Simulation summary

Compound & Symmetry & Method & Total magnetization [μB per formula unit] \\
\hline
CaMgF₄ & I4₁/a & r²SCAN & 0.00 \\